Pd2ZrGa (Fm-3m); RPBE; ΔH<sub>f</sub> -0.71 eV per atom
ordered Ga<sub>0.25</sub>Al<sub>0.75</sub>P (#215), P-on-Ga antisite defect; HSE06; charge-state transition level (2+/+) referenced to the VBM 1.25 eV; charge-state transition level (2+/+) under the CBM 1.07 eV; charge-state transition level (+/0) referenced to the VBM 1.60 eV; charge-state transition level (+/0) under the CBM 0.71 eV; charge-state transition level (0/-) referenced to the VBM 2.11 eV; charge-state transition level (0/-) under the CBM 0.20 eV
K3BP2 (C2/c); DD-RSH-CAM; computed band gap 3.11 eV
InSe<sub>2</sub> (#12); ensemble Monte Carlo (on r²SCAN's valleys corrected by HSE06) (remark: with imaginary phonons left out); electron drift velocity reduction from E<sub>peak</sub> to 2E_peak 29 %; peak drift velocity v<sub>p</sub> of electrons 1.00 10⁷ cm/s; field required for 90% of maximum electron velocity 16 kV/cm; longitudinal electron mobility (∥ E, Monte Carlo) 650 cm²/Vs; field E<sub>p</sub> at the maximum of the electron velocity-field characteristic 21 kV/cm; average electron energy at 20 kV/cm 0.127 eV
Ti<sub>3</sub>V<sub>3</sub>Al<sub>2</sub>C<sub>4</sub> (#164), on the lattice of Ti3Ta3Al2C4; HSE06; computed band gap 0.00 eV
In<sub>3</sub>Ga<sub>3</sub>PSb<sub>5</sub> (#25); HSE06 (remark: doubtful: it includes the strain energy of another functional's geometry); ΔH<sub>f</sub> 0.04 eV per atom
VW7 (P4/mmm); r2SCAN; computed band gap 0.00 eV
YLu3Sb2Te2 (Cm); r2SCAN; density of electronic states g(E) within roughly 0.2 eV on either side of the Fermi level 0.397 states/eV per atom
Hf<sub>6</sub>NiSi<sub>2</sub> (#189); r2SCAN; volume-normalised absorption cross-section of a small spherical particle in water over 400–700 nm 14 μm²/μm³; volume-normalised absorption cross-section of a small spherical particle in water over 700–1350 nm 5.0 μm²/μm³
TlCa<sub>3</sub>Fe<sub>2</sub>O<sub>8</sub> (#25); r²SCAN+U; mean atomic volume 12.3 Å³ per atom
ordered Mg<sub>0.5</sub>Hg<sub>0.375</sub>Zn<sub>0.125</sub>SiP<sub>2</sub> (#82); r²SCANh; computed band gap 2.16 eV
RbK3Mn2F12 (P-4m2); r²SCAN+U; splitting between the top valence band and the next same-spin band 0.00 eV
ZrTaN2 (P63/mmc), interstitial H; r2SCAN; single-atom hydrogen binding energy in the host -1.29 eV; ΔV<sub>rel</sub>(H_i) 2.7 Å^3; change in total magnetic moment of the cell on adding one H atom 0.00 μ_B
NaTa<sub>0.25</sub>Nb<sub>0.75</sub>O<sub>3</sub>/SrTiO<sub>3</sub> interface grown on NdGaO<sub>3</sub>(001); a dielectric-dependent hybrid + SOC; band offset VBM(first layer) − VBM(second layer) -0.436 eV; computed band gap E<sub>g</sub> of the first layer 3.701 eV; computed band gap E<sub>g</sub> of the second layer 3.520 eV
K2MgCdAs2 (P-4m2); r²SCAN+rVV10; effective hole mass parallel to the ab plane 0.40 m_0; c-axis hole effective mass 22 m_0
C<sub>12</sub>H<sub>16</sub>FeN<sub>2</sub>O<sub>8</sub> (#2); r²SCAN+rVV10; m<sub>e</sub>* 5.20 m_0